Computed values

Q: What does r²SCAN+rVV10 give for KAg2Sb2 (C2/m)?
A: The interband ε_2 at 0.5 eV is 5.8, the interband ε_2 at 0.75 eV is 6.6, the interband ε_2 at 1 eV is 7.0, the interband ε_2 at 1.25 eV is 5.3, the interband ε_2 at 1.5 eV is 6.2 and the interband ε_2 at 2 eV is 15.

Task: estimate the r²SCAN result for Sc3SeS3 (I4132, no. 214).
Answer: interband ε_2 at 0.5 eV 8.2, interband ε_2 at 0.75 eV 1.6, interband ε_2 at 1 eV 0.67, interband ε_2 at 1.25 eV 0.65, interband ε_2 at 1.5 eV 0.86 and interband ε_2 at 2 eV 1.5

Q: What does r²SCAN give for SrZn2GaSi (I4mm, no. 107)?
A: The interband ε_2 at 3 eV is 20 and the interband ε_2 at 5 eV is 6.4.

Task: estimate the r²SCAN result for zirconium disilicide (P6222, no. 180).
Answer: interband ε_2 at 3 eV 21 and interband ε_2 at 5 eV 16

Task: estimate the r²SCAN result for La2Pt4GaAs3 (P-4m2, no. 115).
Answer: interband ε_2 at 3 eV 11 and interband ε_2 at 5 eV 8.4

Task: estimate the r²SCAN result for Ta2NbRu3 (P4/mmm, no. 123).
Answer: interband ε_2 at 0.5 eV 74, interband ε_2 at 0.75 eV 69, interband ε_2 at 1 eV 44, interband ε_2 at 1.25 eV 38, interband ε_2 at 1.5 eV 30 and interband ε_2 at 2 eV 26

Q: What does r²SCAN give for Sc3Cu2 (P4/mbm)?
A: The interband ε_2 at 0.5 eV is 93, the interband ε_2 at 0.75 eV is 61, the interband ε_2 at 1 eV is 47, the interband ε_2 at 1.25 eV is 30, the interband ε_2 at 1.5 eV is 18 and the interband ε_2 at 2 eV is 9.7.

Task: estimate the r²SCAN result for V12AlAs3 (Pmmm, no. 47).
Answer: interband ε_2 at 0.5 eV 72, interband ε_2 at 0.75 eV 48, interband ε_2 at 1 eV 42, interband ε_2 at 1.25 eV 47, interband ε_2 at 1.5 eV 39 and interband ε_2 at 2 eV 35